SrZnIn [Pnma] / r²SCAN / field gradient Vzz (Sr) 1.96 ×10²¹ V/m² / field gradient's asymmetry (Sr) 0.02 / quadrupole coupling size (Sr) 14.4 MHz / highest NQR line (Sr) 2.41 MHz / field gradient Vzz (Zn) 3.16 ×10²¹ V/m² / field gradient's asymmetry (Zn) 0.18
amorphous La2Si2O7, interstitial C / HSE06 (remark: this method failed its lab check; a learned potential made the glass) / standard deviation over sites of the transition level above valence band (+4/+3) 1.08 eV / standard deviation over sites of the transition level above valence band (+3/+2) 0.87 eV / standard deviation over sites of the transition level above valence band (+2/+1) 0.68 eV / standard deviation over sites of the transition level above valence band (0/-1) 0.41 eV / standard deviation over sites of the transition level above valence band (-1/-2) 0.89 eV / standard deviation over sites of the transition level above valence band (-2/-3) 0.63 eV
Al₇C₃N₃ [#186], 600 K / r²SCAN / frequency below which heat is carried (50%) 163 cm-1 / frequency below which heat is carried (90%) 365 cm-1
K₂LiVF₆ [#225] / r²SCAN+U shifted to the HSE06 gap / refractive index at long wavelengths 1.48 / electronic permittivity 2.19 / refractive index at 589 nm 1.49 / Abbe number 78 / onset of direct absorption at 1 per μm 3.70 eV / theoretical onset above band gap 0.16 eV
Pd₅Hg [#8] / r²SCAN (remark: the magnetic order is undecided) / largest atomic moment 0.42 μB / magnetisation 0.12 T / size of the spin polarisation at Fermi level 58 % / lead of parallel spins over the best other order 0.0 meV per magnetic atom
Ti₃IrTe₆ [#148] / r²SCAN / elastic constant (C15) -4.1 GPa
Y5Si3 [P63/mcm], Be substituting for Si, 1 in 18 / HSE06 / substitution energy 2.56 eV
C4H9ClO2S [P21/c] / r²SCAN+rVV10 / bulk modulus 13 GPa
Pt₅NiAs [#123] / PBEsol+DMFT / largest lasting moment of a d shell in the paramagnet 0.627 μB / largest instantaneous moment of a d shell 1.075 μB / mass enhancement of the quasiparticles 1.514
Cs₃Rb₅Se₄ [#6] / HSE06 / lowest optical phonon at the zone centre (negative if imaginary) 21.23 cm⁻¹
Ba2Au3Zn4Ga [P-4m2] / r²SCAN / energy of formation -0.49 eV per atom
Sr2GaPaO6 [P21/c] / r²SCAN shifted to the HSE06 gap / refractive index at 589 nm (at 14° from c) 1.96 / refractive index at 589 nm (along b) 1.96 / refractive index at 589 nm (at 21° from a) 1.97
Fe2TiGa [Fm-3m], double counting: fixed, bands: pbesol, kelvin: 600 / PBEsol+DMFT at 600 K with a fixed double counting / magnetic ions' share of the states at the poorer edge of the gap by DMFT, taken as 0 if there is no gap or a wide band sets it 0.00 % / mean lasting moment of the Fe atoms by DMFT 0.59 μB
YPt3 on AlGaN2(0001) / r²SCAN / interface energy 1.20 J/m²
Y₂(CN₂)₃ [#12] / r²SCAN / shear modulus 46.3 GPa / Young's modulus 122 GPa / Poisson ratio 0.31 / density 3.53 g/cm³ / hydrostatic bulk modulus 96.3 GPa / universal anisotropy index 2.0
BaZnBiAs(102) slab [#139] / r²SCAN+rVV10 / surface energy 0.67 J/m²